Computed values

orthorhombic intermetallic V₃NiGa₄ [No. 31] by DFT (r2SCAN) => cell volume 222.1 Å³, number of atoms in the cell 16
YScIn2 [Pmmm] by DFT (r2SCAN) => cell volume 97.32 Å³, number of formula units Z 1, volume per atom 24.33 Å³
tetragonal intermetallic TiCo [No. 123] by RPBE => cell volume (2 atoms) 27.31 Å³
GeTe3I2 [P-3m1] by optB86b-vdW => cell volume (6 atoms) 209.6 Å³, volume per atom 34.94 Å³
hexagonal strontium calcium aluminum silicide (Sr₂CaAl₃Si₃) [No. 189] by DFT (r2SCAN) => cell volume 217.2 Å³, number of atoms in the cell 9
rhombohedral Cd₂Hg₂SSe₃ [No. 160] by PET-MAD-S 1.6 (machine-learned potential) => cell volume (hexagonal axes, 24 atoms) 681.2 Å³, volume per atom 28.38 Å³
orthorhombic hafnium(IV) silicate (HfSiO₄) [No. 65] by SevenNet-0 (machine-learned potential) => cell volume (Z = 2) 123.5 Å³
orthorhombic Al₃PAs₂ [No. 44] by DFT (PBE) => cell volume (12 atoms) 271.8 Å³, volume per atom 22.65 Å³
WCdAl2 [I4/mmm] by DFT (r2SCAN) => cell volume (8 atoms) 129.9 Å³
ZrMoGa3 [P6222] by DFT (r2SCAN) => cell volume (30 atoms) 501.0 Å³
Zr2NTe [P63/mmc] by DFT (r2SCAN) => cell volume (Z = 2) 141.9 Å³
orthorhombic La₂TeSeHF [No. 44] by DFT (PBEsol) => cell volume 511.6 Å³, number of formula units Z 4
triclinic RbMoTeF₅ [No. 2] by r2SCAN+U => cell volume (Z = 2) 308.3 Å³
PbSi6C2Ge5 [R3m] by DFT (r2SCAN) => cell volume (hexagonal axes) 811.0 Å³, number of formula units Z 3
trigonal intermetallic Pd₂RhIn₃ [No. 164] by hybrid DFT (HSE06) => cell volume 102.7 Å³, number of formula units Z 1
tetragonal gold gallium selenide (AuGaSe₂) [No. 115] by SevenNet-0 (machine-learned potential) => cell volume (Z = 1) 103.0 Å³